DFT results

r2SCAN meta-GGA run on GaOSbSr (space group P63mc) finished: unit cell volume = 189.9 Å³, number of formula units Z = 2
SevenNet-0 (machine-learned potential) run on Ag2CdGeSe2Te2 (space group Fmm2) finished: unit cell volume (32 atoms) = 967.6 Å³
r2SCAN meta-GGA run on GeMnMo (space group Pnma) finished: unit cell volume = 175.1 Å³, number of formula units Z = 4
PBE+D3(BJ) run on O4Sn3Zn (space group P4mm) finished: unit cell volume (Z = 1) = 136.3 Å³
MACE-MPA-0 (machine-learned potential) run on PdRu3Si3Zr2 (space group Amm2) finished: unit cell volume (18 atoms) = 276.7 Å³, volume per atom = 15.37 Å³
MACE-MPA-0 (machine-learned potential) run on antiperovskite Ca3NSb finished: unit cell volume (5 atoms) = 115.4 Å³
PET-OMat-S (machine-learned potential) run on NaAg3I4 (space group P-43m) finished: unit cell volume = 307.7 Å³, number of atoms in the cell = 8, volume per atom = 38.46 Å³
DFT (PBEsol) run on clausthalite (PbSe) finished: unit cell volume = 227.3 Å³, number of formula units Z = 4, volume per atom = 28.41 Å³